Simulation summary

Formula; Symmetry; Functional; D(EF) [per eV per atom]
Ba2BiRhO6; Fm-3m; r²SCAN; 0.55
Ba3Bi2MgO9; P-3m1; r²SCAN; 0.019
YCo3B2; P6/mmm; r²SCAN; 0.32
Y2NiZn3; Pmm2; r²SCAN; 0.70
Th7Fe3; P63mc; r²SCAN; 1.03
AgCuHgSnSe4; I-4; r2SCAN+rVV10; 0.006
Nb2CAs MAX phase; -; r²SCAN; 0.33
Y4ZnSe3; I4/mmm; r²SCAN; 0.34
NbV3Ru2; Cmmm; r²SCAN; 0.55
YCu2P2; P-3m1; r²SCAN; 0.46
BaSr3Zn4; P4/mmm; r²SCAN; 0.64
Ca2FeNi3Ge4; P-4m2; r²SCAN; 0.48
ZrTaCu; P4/nmm; r²SCAN; 0.86
BaSrPdSi3; Fmmm; r²SCAN; 0.42
Cs2YCd3F12; R-3m; r²SCAN; 0.26
MgRhAl11; C2/m; r²SCAN; 0.38